Calculated properties

Q: What does MACE-MPA-0 (machine-learned potential) give for Heusler VMn2Al [Fm-3m]?
A: The cell volume (16 atoms) is 194.7 Å³.